We ran r²SCAN on Sc₄GeTe₃ (Cmmm, #65) (remark: without LO-TO splitting) and found that its highest-frequency Γ mode without LO–TO splitting is 234 1/cm.

When ordered Na₀.₈Li₀.₂H (Immm, #71) is calculated with r²SCAN (remark: the crystal is unstable), the energy required to liberate one H₂ molecule is 1.02 eV per molecule.

We ran HISS on Sb₃Te₂Se₂(010) surface (C2/m, #12) (10.7-Å-thick slab) (remark: doubtful) and found that its work function Φ is 4.57 eV.

We ran r²SCAN+U on FeV₂O₆ (C2/m, #12) and found that its antiferromagnetic transition temperature is 8.3 K, its mean-field transition temperature T_MF is 12 K, its Weiss constant θ is 8.8 K, its spin-wave bandwidth is 2.4 meV, its maximum spin wave speed c_max is 0.31 km s⁻¹ and its lowest magnon propagation speed is 0.17 km s⁻¹.

We ran r²SCAN on Y2Zn6Sn3 (P-62m) and found that its density of states at the Fermi energy is 0.20 per eV per atom.

When the Si(110)–SrSi interface, with Se segregated at the interface is calculated with r²SCAN with HSE06 band edges (remark: this method failed its lab check), the electron barrier height is 0.41 eV and the hole barrier height is 0.71 eV.

We ran r²SCAN on HfSnO₄ (Cmmm, #65) and found that its electron effective mass along c is 0.35 m0, its m_e* along a is 0.35 m0 and its electron effective mass along b is 0.42 m0.

When 1T-tantalum diselenide (P3̄m1, #164) (-1.6% [112̄0] uniaxial strain) is calculated with r²SCAN+D3(BJ), the lowest zone-centre optic mode frequency (negative when imaginary) is 154.6 1/cm.

We ran r²SCAN on Y3IrAl3SnGe (P-6) and found that its shear modulus μ is 67.3 GPa, its Young's modulus (Y) is 163 GPa, its Poisson's ratio is 0.21, its crystal density is 6.51 g/cm3, its bulk modulus −V(∂P/∂V) is 93.7 GPa and its A_U is 0.40.

When Cu₂HgSiTe₃Se (Cm, #8) is calculated with HSE06 + spin-orbit coupling, the intrinsic electrical conductivity in the most conductive direction divided by the relaxation time at 300 K is 1.4e-05 ×10¹⁸ per Ω m s, the intrinsic electrical conductivity in the most conductive direction divided by the relaxation time at 600 K is 0.012 ×10¹⁸ per Ω m s, the intrinsic electrical conductivity in the most conductive direction divided by the relaxation time at 900 K is 0.16 ×10¹⁸ per Ω m s, the undoped σ/τ along the second-best conducting axis at 300 K is 8.5e-06 ×10¹⁸ per Ω m s, the undoped σ/τ along the second-best conducting axis at 600 K is 0.0076 ×10¹⁸ per Ω m s and the undoped σ/τ along the second-best conducting axis at 900 K is 0.10 ×10¹⁸ per Ω m s.

We ran GGA-PBEsol on ordered Mg₀.₅Hg₀.₅S(110) surface (Pmc2₁, #26) (10.6-Å-thick slab) and found that its calculated minimum direct energy gap is 1.625 eV.

When LaMg8Zn4 (I4/mmm) is calculated with r²SCAN, the ħω_p is 4.5 eV, the RMS Fermi speed is 0.75 ×10⁶ m/s, the N(E_F) for both spins is 0.28 per eV per atom, the λ_ep is 0.25, the electron-phonon coupling parameter for transport is 0.25 and the energy below which phonons contribute 50% of the transport coupling constant λ_tr is 13 meV.